Crystal  Space group  Theory  Result
CaLa2BaS5  I4/mcm  PBEsol  volume of the conventional unit cell 918.8 Å³; number of formula units Z 4; volume per atom 25.52 Å³
cubic rubidium hexabromotellurate  -  BEEF-vdW  conventional cell volume (36 atoms) 1404 Å³
SnNi4SiO8  F-43m  rigid-ion Morse (force field)  unit cell volume (56 atoms) 589.9 Å³
LaZrCo2Ge2  P-3m1  r2SCAN  unit cell volume 110.4 Å³; number of atoms in the cell 6; volume per atom 18.40 Å³